Computed values

2H-moly disulfide (P63/mmc), V_S by r²SCAN+rVV10 with HSE06 band edges (remark: The perfect crystal gains by a distortion that a defect or a carrier set off in another calculation, so it is probably unstable at 0 K, and these numbers are for the undistorted form) → transition level above valence band (0/-1) 0.96 eV, transition level below conduction band (0/-1) 0.48 eV
orthorhombic germanium disulphide (Fdd2), Al_Ge, on the 8a site, fractional coordinates 0, 0, 0 by r²SCAN+rVV10 with HSE06 band edges → transition level above valence band (0/-1) 1.09 eV, transition level below conduction band (0/-1) 2.44 eV
strontium zinc platinum oxide (Sr3ZnPtO6) (R-3c), N_O by DD-RSH-CAM → transition level above valence band (+1/0) 1.52 eV, transition level below conduction band (+1/0) 4.15 eV, transition level above valence band (0/-1) 2.90 eV, transition level below conduction band (0/-1) 2.78 eV
ordered CaHf0.5Zr0.5O3 (P21/c), V_O, 4e site (0.35, 0.04, 0.25) by DD-RSH-CAM (remark: further charges may be stable) → transition level above valence band (+2/+1) 4.49 eV, transition level below conduction band (+2/+1) 2.76 eV, transition level above valence band (+1/0) 5.41 eV, transition level below conduction band (+1/0) 1.84 eV
MgS2O7 (P-1), O vacancy, site 2i at 0.22 0.52 0.86 by DD-RSH-CAM (remark: From another starting structure this defect rearranged the whole cell, so a lower form exists, its energies are upper limits, and its levels may be wrong) → transition level above valence band (+2/+1) 2.61 eV, transition level below conduction band (+2/+1) 8.83 eV, transition level above valence band (+1/0) 3.90 eV, transition level below conduction band (+1/0) 7.54 eV, transition level above valence band (0/-1) 7.76 eV, transition level below conduction band (0/-1) 3.68 eV
KDyS2 (R-3m), Zr on Dy's site by HSE06 (remark: further charges may be stable; 4f levels left out) → transition level above valence band (+1/0) 2.70 eV, transition level below conduction band (+1/0) 0.52 eV
AgCaSbTe3 (P21/m), V_Ag by r²SCAN+rVV10 with HSE06 band edges → transition level above valence band (0/-1) 0.00 eV, transition level below conduction band (0/-1) 1.21 eV
lithium beryllium phosphide (LiBeP) (P4/nmm), Mg_Li by HSE06 → transition level above valence band (+1/0) 1.75 eV, transition level below conduction band (+1/0) 0.02 eV
rubidium mercury tin telluride (Rb2Hg2SnTe4) (C2/m), Sn_Hg by HSE06 (remark: further charges may be stable) → transition level above valence band (+2/0) 0.25 eV, transition level below conduction band (+2/0) 0.50 eV
double perovskite ScBa2SbO6, Mn_Sc by HSE06 → transition level above valence band (+1/0) 1.18 eV, transition level below conduction band (+1/0) 4.17 eV, transition level above valence band (0/-1) 1.90 eV, transition level below conduction band (0/-1) 3.44 eV, transition level above valence band (-1/-3) 4.63 eV, transition level below conduction band (-1/-3) 0.72 eV
ordered Cd0.8Zn0.2Se (R3m), Al_Zn by HSE06 → transition level above valence band (+1/0) 1.55 eV, transition level below conduction band (+1/0) 0.02 eV
bismuth indium sulfide (BiInS3) (P21/m), S_Bi by r²SCAN+rVV10 with HSE06 band edges → transition level above valence band (0/-1) 0.95 eV, transition level below conduction band (0/-1) 1.02 eV
ceria (ceric oxide) (Fm-3m), W_i by HSE06 → transition level above valence band (+6/+5) 1.58 eV, transition level below conduction band (+6/+5) 1.93 eV, transition level above valence band (+5/+4) 1.72 eV, transition level below conduction band (+5/+4) 1.79 eV, transition level above valence band (+4/+3) 2.13 eV, transition level below conduction band (+4/+3) 1.38 eV
Ga5P3Se3 (Pmm2), Si_Ga, on the 1a site, fractional coordinates 0, 0, 0 by r²SCAN with HSE06 band edges (remark: further charges may be stable) → transition level above valence band (+1/-1) 1.51 eV, transition level below conduction band (+1/-1) 0.08 eV
A-lanthanum sesquioxide, (Si_La–Sr_La) defect complex by PBE0 → transition level above valence band (+1/0) 1.14 eV, transition level above valence band (0/-2) 5.19 eV
zinc beryllium selenide (ZnBe2Se3) (Cc), Al_Be, on the 4a site, fractional coordinates 0.0, 0.25, 0.5 by r²SCAN with HSE06 band edges (remark: further charges may be stable) → transition level above valence band (+1/-1) 3.09 eV, transition level below conduction band (+1/-1) 0.44 eV
tungstyl chloride (Pmc21), S_Cl by HSE06 (remark: further charges may be stable) → transition level above valence band (+3/+1) 1.62 eV, transition level below conduction band (+3/+1) 1.58 eV, transition level above valence band (+1/-1) 2.15 eV, transition level below conduction band (+1/-1) 1.05 eV
FrSc(SeO4)2 (P-3), interstitial H by HSE06 → transition level above valence band (+1/-1) 3.38 eV, transition level below conduction band (+1/-1) 2.83 eV
silver cadmium gallium selenide (AgCd2GaSe4) (I-42m), N_Se by DD-RSH-CAM (remark: further charges may be stable) → transition level above valence band (0/-1) 0.58 eV, transition level below conduction band (0/-1) 1.36 eV
barium titanium sulfide (Ba2TiS4) (P21/m), Ta_Ti by HSE06 (remark: further charges may be stable) → transition level above valence band (+1/0) 2.86 eV, transition level below conduction band (+1/0) 0.44 eV
dizinc stannate (Cmmm), N_O, 4g site at (0.25, 0, 0) by HSE06 (remark: further charges may be stable) → transition level above valence band (0/-1) 1.08 eV, transition level below conduction band (0/-1) 1.40 eV
AlN (F-43m), Ti on Al's site by DD-RSH-CAM (remark: further charges may be stable) → transition level above valence band (+1/0) 3.85 eV
TeSe2 (R-3m), Nb_Te by r²SCAN+rVV10 with HSE06 band edges → transition level above valence band (+1/0) 0.41 eV, transition level below conduction band (+1/0) 0.00 eV
α-quartz silicon(IV) oxide, (Al_Si–H_i) defect complex by HSE06 → transition level above valence band (+1/0) 0.18 eV, transition level below conduction band (+1/0) 7.60 eV